{"formula": "RbSrTiBr6", "sg": "Cc", "xc": "r2SCAN+U+rVV10", "m_h* along b [m₀]": 8.7, "hole eff. mass (10° from [101]) [m₀]": 9.3, "hole mass 20° off the a-axis [m₀]": 20}
{"formula": "Bi2 K3 Pu1 Te6", "sg": "C2/m", "xc": "r2SCAN+rVV10", "main component V_zz of the EFG tensor at Bi [×10²¹ V/m²]": -3.79, "bismuth electric field gradient (EFG) asymmetry parameter": 0.12, "size of the Bi NMR quadrupolar coupling C_Q [MHz]": 38.6, "max. NQR freq. (Bi) [MHz]": 6.43}
{"formula": "Cr1 Se4 Ti1 V1", "sg": "Cm", "xc": "r2SCAN and PBEsol+U", "elastic stiffness C44 [GPa]": 50.4, "elastic stiffness C55 [GPa]": 43.7, "elastic stiffness C66 [GPa]": 47.2, "elastic stiffness C15 [GPa]": -10.8, "elastic stiffness C25 [GPa]": 3.4, "elastic stiffness C35 [GPa]": 9.1}
{"formula": "BaAgIn2Sn", "sg": "Imm2", "xc": "DFT-r2SCAN", "unscreened free-carrier plasma energy ħω_p [eV]": 3.83, "lowest of the three principal unscreened plasma energies [eV]": 2.93, "ħω of the lowest plasmon [eV]": 10.81, "solar absorptance at zero transmittance [%]": 44, "visible light transmittance of a 10 nm film [%]": 19, "width of the energy range where the principal components of Re ε differ in sign [eV]": 0.00}
{"formula": "Bi2 La6 Zn1", "sg": "P-62m", "xc": "DFT-HSE06", "mean density of states in a window of roughly ±0.4 eV centred on E_F [states/eV per atom]": 1.082}
{"formula": "Cu1 F6 Hf1", "sg": "Fm-3m", "xc": "DFT-r2SCAN", "volume [A^3/atom]": 16.1}
{"formula": "beta-GeS2", "case": "Cl incorporated on the S sublattice, Wyckoff site 4e at 0.22, 0.04, 0.38, growth conditions giving the lowest defect formation energy", "xc": "r2SCAN+rVV10 with HSE06 band edges", "energy of defect formation with the Fermi level at the gap centre [eV]": 0.93}
{"formula": "Ba2GaNbO6", "sg": "Fm-3m", "case": "N on O's site", "xc": "r2SCAN with HSE06 band edges", "E_ZPL (electron capture, initial charge 0) [eV]": 3.09, "relaxation energy for electron capture in charge state 0 [eV]": 1.13, "mean phonon energy ħω for electron capture at q = 0 [meV]": 56, "lower-bound Huang-Rhys factor for capture of an electron by the defect with charge 0": 20.1, "classical NMP barrier (e⁻ capture, initial charge state 0) [eV]": 0.85, "peak emission energy E_em for electron capture at charge 0 (if radiative) [eV]": 1.96}
{"formula": "P-4m2 AlInP2(112) [zincblende (110)] on P-4m2 AlGaAs2(112) [zincblende (110)], fit 2", "xc": "r2SCAN+rVV10 with HSE06 band edges", "remark": "not checked against measurements", "valence band discontinuity ΔE_v (positive if higher in AlInP2) [eV]": -0.44, "conduction band discontinuity ΔE_c (positive if higher in AlInP2) [eV]": 0.00}
{"formula": "YbAl3(BO3)4", "sg": "R32", "case": "at 300 K", "xc": "DFT-r2SCAN", "median mean free path Λ of thermal energy carriers [nm]": 8.7, "median speed of heat-carrying phonons [km s⁻¹]": 3.3, "median τ_ph (heat carriers) [ps]": 2.4}
{"formula": "O8 Rb1 Te2 Y1", "sg": "C2/c", "xc": "DFT-r2SCAN", "number of 5p electrons per tellurium atom in filled states": 1.3, "normalized first moment of the occupied Te 5p projected density of states about the VBM [eV]": -5.19, "number of 2p electrons per oxygen atom in filled states": 5.0, "normalized first moment of the occupied O 2p projected density of states about the VBM [eV]": -2.11}
{"formula": "As1 I1 Zn2", "sg": "I-42d", "xc": "r2SCAN+rVV10", "conduction-band effective mass parallel to the ab plane [m₀]": 0.14, "m_e*[001] [m₀]": 0.16}